Q: What does HSE06 give for cubic perovskite LaNiO3?
A: The calculated spin-resolved band gap (one channel) is 3.64 eV.

Task: estimate the HSE06 result for Pu3Rb4Se8Th in #166.
Answer: calculated spin-resolved band gap (one channel) 3.22 eV

Task: estimate the HSE06 result for CrO6Rh2 in #136.
Answer: calculated spin-resolved band gap (one channel) 2.76 eV

Task: estimate the HSE06 result for Ba3Ir2O9Sr in #164.
Answer: calculated spin-resolved band gap (one channel) 3.67 eV

Q: What does HSE06 give for Ag3Br8Np in #166?
A: The calculated spin-resolved band gap (one channel) is 3.39 eV.

Q: What does HSE06 give for TaWO6 in Fm-3m?
A: The calculated spin-resolved band gap (one channel) is 3.38 eV.

Task: estimate the HSE06 result for Mn6(P3O10)(P2O7)2 in P21/m.
Answer: calculated spin-resolved band gap (one channel) 7.08 eV

Task: estimate the HSE06 result for Ag3LaO12Ti4 in #204.
Answer: calculated spin-resolved band gap (one channel) 2.67 eV

Task: estimate the HSE06 result for Sr2ZnSbO6 in R-3.
Answer: calculated spin-resolved band gap (one channel) 4.49 eV